DFT results

## CuAu-ordered GaInP2 (space group P-4m2, #115)
LDA results
conventional cell volume: 88.83 Å³
number of formula units Z: 1
volume per atom: 22.21 Å³

## monoclinic Zr3GeO8 (space group C2/m, #12)
MACE-MPA-0 (machine-learned potential) results
unit cell volume: 297.1 Å³
number of formula units Z: 2

## orthorhombic B4N3P (space group Pmm2, #25)
PET-OMAD-S (machine-learned potential) results
unit cell volume (Z = 1): 57.32 Å³

## monoclinic In4Se3S2 (space group C2/m, #12)
r2SCAN+rVV10 results
unit cell volume (36 atoms): 923.8 Å³